First-principles data

Ba3SrTi4O10 in I4/mmm | MACE-MPA-0 (machine-learned potential) | unit cell volume 530.7 Å³ | number of formula units Z 2
SrAuGaN in P4/nmm | r2SCAN meta-GGA | unit cell volume (8 atoms) 152.1 Å³ | volume per atom 19.01 Å³
AgGaSi2As4 in I-4 | r2SCAN+rVV10 | unit-cell volume 353.3 Å³ | number of formula units Z 2 | volume per atom 22.08 Å³
SrPdIn in P-62m | PET-MAD-S 1.6 (machine-learned potential) | unit cell volume 222.1 Å³ | number of formula units Z 3 | volume per atom 24.67 Å³
CsHgCl3 in P4/mmm | r2SCAN+rVV10 | cell volume V 148.0 Å³ | number of atoms in the cell 5
ZrNbSn2Te7Se in Pm | r2SCAN+D3(BJ) | volume of the unit cell 371.4 Å³ | number of atoms in the cell 12
Ac2La4O8IBr in I4/mmm | HSE06 hybrid DFT | unit cell volume 684.1 Å³ | number of atoms in the cell 32
alpha-beryllium bromide | PET-MAD-S 1.6+D3(BJ) (machine-learned potential) | unit cell volume (12 atoms) 318.9 Å³
NaSnAs in P6_3mc | DFT (PBEsol) | cell volume V (6 atoms) 161.9 Å³
MgZn3Se4 in P-43m | DFT (PBEsol) | unit cell volume (8 atoms) 186.5 Å³
Fe4Ti2O9 in P1 | r2SCAN+U | unit cell volume (30 atoms) 312.9 Å³
NaKSe in F-43m | HSE06 hybrid DFT | unit cell volume (Z = 4) 390.9 Å³
Al4Ti3C6 in R-3m | r2SCAN meta-GGA | cell volume (hexagonal axes) 421.2 Å³ | number of formula units Z 3 | volume per atom 10.80 Å³
ThCr2Si2-type ScCo2Si2 | vdW-DF2 | volume of the conventional unit cell (10 atoms) 143.6 Å³
Sc3Ni2Hg in P4/mmm | r2SCAN meta-GGA | conventional cell volume 104.8 Å³ | number of formula units Z 1
Hg3ZnTe4 in R3m | SevenNet-0 (machine-learned potential) | conventional cell volume (hexagonal axes) 838.7 Å³ | number of formula units Z 3
rocksalt germanium monoselenide in Fm-3m | DFT (PBEsol) | unit cell volume 172.0 Å³ | number of formula units Z 4
RbK3Hg4Sb4Te10Se2 in Pm | r2SCAN meta-GGA | cell volume V 915.1 Å³ | number of formula units Z 1
Mg26CoO27 in Fm-3m | r2SCAN meta-GGA | cell volume (216 atoms) 1996 Å³
AsNO in Cc | vdW-DF2 | unit cell volume (12 atoms) 194.2 Å³
TiVGe2Si2 in F222 | r2SCAN+SOC | cell volume 339.4 Å³ | number of atoms in the cell 24
SrMgPd2Hg in F222 | SevenNet-0 (machine-learned potential) | unit-cell volume (20 atoms) 455.9 Å³ | volume per atom 22.79 Å³
caesium carbonate in P2_1/c | r2SCAN+D4 | unit-cell volume (Z = 4) 500.9 Å³
In3As2Sb in I-4m2 | DFT (PBEsol) | cell volume V 363.9 Å³ | number of atoms in the cell 12